DFT results

Q: What does r²SCAN give for trigonal HgMg7O18Ta4 [P3]?
A: The ρ_calc is 6.91 g/cm^3, the energy relative to the most stable decomposition products is 28 meV per atom and the cohesive energy (E_coh) is 6.07 eV per atom.

Task: estimate the VASP (PBE+U) result for the Li–O center in GaN.
Answer: defect level (VBM = 0) 0.8984 eV, capture barrier for holes 0.0778 eV, common logarithm of the hole capture coefficient C_h -5.42 cm³/s and DLTS signal peak temperature T_p 369 K

Q: What does r2SCAN+U+rVV10 give for WBr2Cl2 [Cmmm]?
A: The maximum atomic magnetic moment μ_max is 1.24 μB, the magnetization is 0.00 T and the energy of the lowest non-ferromagnetic order relative to the ferromagnetic state is -26 meV per magnetic atom.

Q: What does r²SCAN give for BaCo4Se4 [I4/m]?
A: The ρ_calc is 6.28 g/cm^3, the energy relative to the most stable decomposition products is 187 meV per atom, the cohesive energy (E_coh) is 4.00 eV per atom and the N(E_F) is 0.48 per eV per atom.